Computed values

1. orthorhombic TaNpCsO6 (Imma): r²SCAN shifted to the HSE06 gap onset of direct absorption at 1 per μm 3.93 eV, theoretical onset above band gap 0.50 eV, onset of direct absorption at 10 per μm 4.18 eV, direct absorption at 589 nm 0.00 per μm, efficiency of an ideal solar cell 0.5 μm thick by direct absorption 0.1 %
2. Sr3AcV2O8 (C2): r²SCAN+U energy of formation -3.1 eV per atom